[r2SCAN] La2NiPt3Ge4 [No. 115]: ħω_p = 4.25 eV, root mean square (RMS) electron velocity on the Fermi surface = 4.73 ×10⁵ m/s, λ × ρ0 = 13.7 ×10⁻¹⁶ Ω m², lowest plasma frequency ωp = 2.17 eV, largest principal value of ωp = 4.97 eV, figure of merit ρλ along the optimal transport axis = 10.1 ×10⁻¹⁶ Ω m²
[r2SCAN] YPtAl3 [No. 107]: ħω_p = 5.10 eV, root mean square (RMS) electron velocity on the Fermi surface = 6.81 ×10⁵ m/s, λ × ρ0 = 13.3 ×10⁻¹⁶ Ω m², lowest plasma frequency ωp = 5.09 eV, largest principal value of ωp = 5.11 eV, figure of merit ρλ along the optimal transport axis = 13.2 ×10⁻¹⁶ Ω m²